Simulation summary

the Nb2ScCs3O8 (0001) surface (space group P-3m1) was studied in r²SCAN, where its surface ionization energy equals 5.7 eV.
Within GGA-PBEsol, IrAuSe2 (space group R-3m) is found to have an energy of formation of -0.2 eV/atom.
Within r2SCAN and r2SCAN+rVV10, Al2SrAs2 (space group R-3m) is found to have a highest polar longitudinal frequency of 322 cm-1.
Within MS1, MgZr3 (space group Pmm2) is found to have an energy of formation of 0.1 eV/atom.
AlBeNa4Si4O12Cl (space group I-4) was studied in r²SCAN, where its elastic constant (C11) equals 97.8 GPa, its elastic constant (C12) equals 39.2 GPa, its elastic constant (C13) equals 44.6 GPa, its elastic constant (C33) equals 105 GPa, its elastic constant (C44) equals 44.1 GPa and its elastic constant (C66) equals 37.9 GPa.
CuNi3 (space group Cmmm) was studied in r²SCAN, where its mean Bader basin volume (Ni) equals 10.8 Å³ and its mean Bader basin volume (Cu) equals 10.8 Å³.
YScN2 (space group P4mm) was studied in M06-SX, where its calculated smallest direct gap equals 1.259 eV.
Within r²SCAN, BaZnSn (space group P63/mmc) is found to have a wavelength (dip in reflectance) of 500 nm and a reflectance (dip in reflectance) of 34 %.
NiRb3O2 (space group P4_12_12) was studied in r²SCAN, where its shear modulus equals 11.5 GPa, its Young's modulus equals 29.8 GPa, its Poisson ratio equals 0.29, its density equals 4.02 g/cm³, its hydrostatic bulk modulus equals 22.4 GPa and its universal anisotropy index equals 0.93.
Within r2SCAN+rVV10, Hf3SSe2Te3 (space group P3m1) (-1.6% biaxial strain in the (0001) plane) is found to have a volume of 27 Å³/atom.
Within G0W0 from r2SCAN, CsZnScSe3 (space group Cmcm) is found to have a calculated band gap by G0W0 of 3.29 eV.
Mg2SnSiN4 (space group I-42m) (at 8 GPa) was studied in GGA-PBEsol, where its lowest optical phonon at the zone centre (negative if imaginary) equals 198.2 cm⁻¹, its mean electronic relative permittivity equals 5.274, its long-wavelength refractive index (mean over directions) equals 2.296 and its birefringence (extraordinary less ordinary index) equals -0.181.
NiCo2MgC (space group P4/mmm) was studied in r²SCAN, where its net moment equals 0.0 μB/atom.
Within r2SCAN+U, PtCoBi2O8 (space group Cmmm) is found to have a field gradient Vzz (Bi) of 21.3 ×10²¹ V/m², a field gradient's asymmetry (Bi) of 0.85, a quadrupole coupling size (Bi) of 217 MHz, a highest NQR line (Bi) of 34.0 MHz, a field gradient Vzz (Co) of -10.4 ×10²¹ V/m² and a field gradient's asymmetry (Co) of 0.49.
Within GGA-PBEsol, CaRaBaSeO6 (space group F-43m) is found to have a lowest optical phonon at the zone centre (negative if imaginary) of 104.8 cm⁻¹, a mean electronic relative permittivity of 4.266, a long-wavelength refractive index (mean over directions) of 2.066 and a birefringence (extraordinary less ordinary index) of 0.000.
MoTa4C4 (space group P3m1) was studied in r²SCAN, where its shear modulus equals 172 GPa and its Young's modulus equals 436 GPa.
Within r²SCAN, CuYP (space group P-6m2) is found to have an interband ε2 (0.5 eV) of 0.00, an interband ε2 (0.75 eV) of 0.00, an interband ε2 (1 eV) of 0.05, an interband ε2 (1.25 eV) of 0.76, an interband ε2 (1.5 eV) of 4.1 and an interband ε2 (2 eV) of 17.
Within r²SCAN, the CdGeO3 ilmenite (0001) surface (space group R-3) is found to have a surface energy of 0.7 J/m2.
Within HSE06 + SOC, electrons in BaAu2GeSe2S2 (space group C2) is found to have a Seebeck coefficient at 900 K (doping 1e+18 per cm³) of -583 μV/K, a Seebeck coefficient at 900 K (doping 1e+19 per cm³) of -386 μV/K, a Seebeck coefficient at 900 K (doping 1e+20 per cm³) of -200 μV/K and a Seebeck coefficient at 900 K (doping 1e+21 per cm³) of -78 μV/K.
Within r²SCAN, the CrB-type SrGe (001) surface (top layer SrGe, then SrGe) is found to have a tensile surface stress averaged over directions of 1.4 N/m.
Within HSE06 + SOC, electrons in In4HgAs4Se (space group R3m) is found to have a Seebeck coefficient at 900 K (doping 1e+18 per cm³) of -141 μV/K and a Seebeck coefficient at 900 K (doping 1e+19 per cm³) of -97 μV/K.
AlZrY (space group P4/nmm) was studied in GGA-PBEsol, where its resistivity times mean free path, ρλ (in the basal plane) equals 16.79 10⁻¹⁶ Ω m², its resistivity times mean free path, ρλ (along c) equals 19.97 10⁻¹⁶ Ω m², its Poisson's ratio (Hill average) equals 0.346, its longitudinal speed of sound in a polycrystal equals 4.657 km/s, its transverse speed of sound in a polycrystal equals 2.257 km/s and its elastic Debye temperature equals 261.7 K.
Within r2SCAN+rVV10, from the optical spectrum, PbYMn2Te8 (space group P4mm) (wavelength: 633, thickness: 10) is found to have a plasma energy of the free electrons of 4.62 eV.
NbMnRhAl (space group F-43m) was studied in HSE, where its lowest optical phonon at the zone centre (negative if imaginary) equals 221.3 cm⁻¹.
Np2Ba2O7 (space group Imma) was studied in r2SCAN+U, where its magnetisation equals 0.25 T.
Ca6S5Se (space group C2/m) (at 6 GPa) was studied in HISS, where its calculated smallest direct gap equals 4.296 eV.
Within HSEsol, Cd2SO4 (space group P2/c) is found to have a calculated band gap of 2.5 eV.
Within HSE, the ScInB2O6 (01-12) surface (space group R-3) (top layer a half-occupied layer of B2O2, then 2 O, from the bulk band edges) is found to have a surface electron affinity of 3.1 eV.
Within r²SCAN, Zn6Au6Hf (space group P6/mmm) is found to have a shear modulus of 38.5 GPa, a Young's modulus of 104 GPa, a Poisson ratio of 0.35, a density of 13.9 g/cm³, a hydrostatic bulk modulus of 117 GPa and a universal anisotropy index of 0.58.
Within r2SCAN + SOC, Fe9Mo2Zr (space group R-3m) is found to have a magnetic anisotropy constant of -1.00 MJ/m³, a magnetic anisotropy energy of -0.11 meV per magnetic atom and a spin magnetisation of 1.52 T.
Holes in Ba3As2O8 (space group R-3m) was studied in HSE06 + SOC, where its highest power factor over relaxation time (300 K) equals 12 ×10¹⁰ W/(m K² s), its highest power factor over relaxation time (600 K) equals 16 ×10¹⁰ W/(m K² s) and its highest power factor over relaxation time (900 K) equals 16 ×10¹⁰ W/(m K² s).
Sc2Ni2Ge (space group C2/c) was studied in r²SCAN, where its plasma frequency equals 2.73 eV, its rms Fermi velocity equals 2.73 ×10⁵ m/s, its resistivity times mean free path equals 19.6 ×10⁻¹⁶ Ω m², its lowest plasma frequency equals 2.29 eV, its highest plasma frequency equals 2.97 eV and its resistivity times mean free path along best axis equals 16.9 ×10⁻¹⁶ Ω m².